DFT results

r²SCAN gives MnRh2Se4 [Fd-3m] a modulus of rigidity of 33.0 GPa, a Young's modulus of 87.9 GPa, a Poisson ratio of 0.33, a ρ of 6.59 g cm⁻³, a bulk modulus B of 87.1 GPa and a universal anisotropy of 0.09. r²SCAN gives Sc2CuAg [P4/mmm] a modulus of rigidity of 38.4 GPa, a Young's modulus of 101 GPa, a Poisson ratio of 0.32, a ρ of 5.86 g cm⁻³, a bulk modulus B of 92.2 GPa and a universal anisotropy of 0.43. r²SCAN predicts that pyrochlore Sn2Nb2O7 has a modulus of rigidity of 85.9 GPa, a Young's modulus of 217 GPa, a Poisson ratio of 0.26, a ρ of 5.94 g cm⁻³, a bulk modulus B of 153 GPa and a universal anisotropy of 0.09. r2SCAN+rVV10 gives La5Sn2Te2 [Cmce] a modulus of rigidity of 24.7 GPa, a Young's modulus of 64.2 GPa, a Poisson ratio of 0.30, a ρ of 6.70 g cm⁻³, a bulk modulus B of 53.3 GPa and a universal anisotropy of 0.85.